Computed values

With r²SCAN, we obtain for the (10-12) facet of hexagonal MgHfB4 (P6/mmm, no. 191) an Ead (intact N2, r2SCAN) of -0.71 eV.